Computed values

When Rb3VO(CO3)(O2)2 (space group Cm, No. 8) is calculated with r²SCAN, the formation energy is -1.8 eV/atom.

When MgNi2Al (space group Fm-3m) is calculated with r²SCAN, the density is 5.586 g/cm³, the mean distance to the nearest neighbour is 2.535 Å, the lattice constant a is 5.854 Å and the shortest distance from Ni to another atom is 2.535 Å.

We ran r²SCAN on Ti2Ni3PdAl2 (space group P-4m2, No. 115) and found that its volume is 13 Å³/atom.

We ran r²SCAN+SOC on electrons in Sr6CaHf(BO3)6 (space group R-3) and found that its Seebeck coefficient at 900 K (doping 1e+18 per cm³) is -719 μV/K, its Seebeck coefficient at 900 K (doping 1e+19 per cm³) is -521 μV/K, its Seebeck coefficient at 900 K (doping 1e+20 per cm³) is -325 μV/K and its Seebeck coefficient at 900 K (doping 1e+21 per cm³) is -140 μV/K.